DFT results

r2SCAN+rVV10 run on CoSb16Si15Te48 [R3] finished: cell volume V (hexagonal axes) = 7697 Å³, number of atoms in the cell = 240
EAM (force field) run on Ag2CoPb [Fm-3m] (remark: not the ground state) finished: conventional cell volume (Z = 4) = 300.6 Å³, volume per atom = 18.79 Å³
DFT-r2SCAN run on Li5SiN3 [C222_1] finished: unit cell volume = 307.4 Å³, number of formula units Z = 4
DFT-PBE run on K2PtP2 [Cmcm] finished: cell volume V = 545.6 Å³, number of formula units Z = 4, volume per atom = 27.28 Å³
vdW-DF-cx run on Mg3Ir2Cu [Cmmm] finished: volume of the conventional unit cell = 180.2 Å³, number of atoms in the cell = 12, volume per atom = 15.02 Å³
vdW-DF run on MgGaAlSe2Te2 [C2] finished: unit-cell volume = 442.3 Å³, number of atoms in the cell = 14
DFT-r2SCAN run on Sc2AlGeC [P4/mmm] finished: cell volume V = 79.75 Å³, number of formula units Z = 1
DFT-r2SCAN run on CaPdGe [P-62m] finished: volume of the unit cell (9 atoms) = 176.3 Å³
DFT-HSE06 run on CaLa2TiO6 [R-3] finished: unit cell volume (hexagonal axes, 30 atoms) = 406.9 Å³, volume per atom = 13.56 Å³
r2SCAN+rVV10 run on RbMn2HTe2 [P4/mmm] finished: unit-cell volume = 146.0 Å³, number of formula units Z = 1
DFT-PBEsol run on Sr2BaAsPO8 [R3m] finished: unit cell volume (hexagonal axes, Z = 3) = 539.2 Å³
r2SCAN+rVV10 run on Zr5Os [Pmmn] finished: unit cell volume = 251.9 Å³, number of formula units Z = 2, volume per atom = 20.99 Å³
optB88-vdW run on 413 MAX phase AlTi4N3 finished: volume of the conventional unit cell = 181.3 Å³, number of formula units Z = 2
DFT-r2SCAN run on Rb2Pt3Se4 [Fmmm] finished: volume of the unit cell = 1005 Å³, number of atoms in the cell = 36
DFT-r2SCAN run on YLuZr2O7 [Imma] finished: unit cell volume (44 atoms) = 569.7 Å³
GFN1-xTB (tight binding) run on Ga2Al3As4Sb [R3m] finished: unit cell volume (hexagonal axes) = 700.5 Å³, number of formula units Z = 3
OFR2 run on Rb2TeSOF4 [Cm] finished: unit cell volume = 351.6 Å³, number of formula units Z = 2, volume per atom = 19.53 Å³
SevenNet-l3i5 (machine-learned potential) run on Ca2Al2SiGeO8F2 [C2] finished: unit cell volume = 367.8 Å³, number of formula units Z = 2
PET-OMat-S (machine-learned potential) run on Rb2CdPbTe4 [I-42m] finished: unit-cell volume (Z = 2) = 626.5 Å³
PBEsol+D3(BJ) run on RbSnP [R3m] finished: unit cell volume (hexagonal axes) = 262.7 Å³, number of formula units Z = 3
EAM (force field) run on TaTiMo2 [P2/m] finished: volume of the conventional unit cell = 66.26 Å³, number of atoms in the cell = 4
DFT-r2SCAN run on Y2AuIn [P4/mmm] finished: unit cell volume = 99.52 Å³, number of formula units Z = 1
MACE-MPA-0+D3(BJ) (machine-learned potential) run on HfSiN2O [Cc] finished: unit cell volume = 297.9 Å³, number of atoms in the cell = 20, volume per atom = 14.89 Å³
DFT-HSE06 run on KGaGe [P63/mmc] finished: unit cell volume = 171.5 Å³, number of formula units Z = 2